DFT results

PBE gives filled skutterudite LaFe4As12 [Im-3, #204] a unit cell volume of 587.1 Å³ and a number of formula units Z of 2. SevenNet-0 (machine-learned potential) gives TiRuO4 [Cmmm, #65] a cell volume V of 130.2 Å³ and a number of formula units Z of 2. PET-OMat-S (machine-learned potential) gives KCrO2 [C2/m, #12] a unit cell volume of 101.3 Å³ and a number of formula units Z of 2. r²SCAN predicts that Hg2MoO3(SeO3) [Pbcm, #57] has a unit cell volume of 631.6 Å³ and a number of atoms in the cell of 40. r2SCAN+D3 predicts that MgVO4H2 [P21/c, #14] has a cell volume of 124.6 Å³ and a number of atoms in the cell of 16. r²SCAN predicts that Cd5SSe3Te [R3m, #160] has a volume of the conventional unit cell (hexagonal axes) of 879.5 Å³ and a number of atoms in the cell of 30. r²SCAN gives TaV2In [P4/mmm, #123] a cell volume V of 137.9 Å³, a number of formula units Z of 2 and a volume per atom of 17.24 Å³. PET-OMAD-S+D3(BJ) (machine-learned potential) gives ZnS [P3m1, #156] a unit cell volume of 298.9 Å³ and a number of formula units Z of 8. PBEsol predicts that ZrWSi [Ima2] has a conventional cell volume (12 atoms) of 196.0 Å³. r²SCAN predicts that NaBa2TcH6 [Fm-3m, #225] has a unit cell volume (Z = 4) of 544.4 Å³. PBE gives bronze-phase TiO2 a volume of the conventional unit cell of 292.8 Å³, a number of atoms in the cell of 24 and a volume per atom of 12.20 Å³. WC gives LuGaO3 [Pm-3m, #221] a volume of the unit cell (Z = 1) of 55.56 Å³ and a volume per atom of 11.11 Å³. r²SCAN predicts that Hf2Zr5B4N4 [R-3m, #166] has a unit cell volume (hexagonal axes) of 542.2 Å³ and a number of formula units Z of 3. MACE-MPA-0 (machine-learned potential) gives LiLu4AlSe8 [F-43m, #216] a conventional cell volume (56 atoms) of 1491 Å³. r²SCAN predicts that HgSiO3 [R-3c] has a unit-cell volume (hexagonal axes) of 288.1 Å³, a number of formula units Z of 6 and a volume per atom of 9.602 Å³. r2SCAN+U+rVV10 predicts that Fe2I5Br [P1] has a volume of the unit cell of 305.4 Å³ and a number of atoms in the cell of 8. HSE06 gives InGa3Sb4 [Pmn21] a unit-cell volume of 485.3 Å³ and a number of atoms in the cell of 16. HSE06 predicts that Ba2(O2)F2 [C2/m, #12] has a unit cell volume of 217.0 Å³ and a number of formula units Z of 2. PBEsol gives Sr2TiFeO6 [P4/mmm] a cell volume V (10 atoms) of 113.1 Å³. r²SCAN predicts that SiC [P3m1, #156] has a unit cell volume (Z = 5) of 103.3 Å³. SG4 predicts that WMo2Ru5 [Fmm2, #42] has a cell volume of 452.0 Å³ and a number of formula units Z of 4. r2SCAN+rVV10 gives KPt2Al2 [I4/mmm, #139] a unit cell volume (Z = 2) of 195.0 Å³ and a volume per atom of 19.50 Å³. LDA gives CoAsS3 [C2/m, #12] a unit cell volume (Z = 4) of 340.7 Å³. PET-OMat-S (machine-learned potential) predicts that TaSiCSn [Pmm2, #25] has a conventional cell volume (Z = 1) of 68.37 Å³.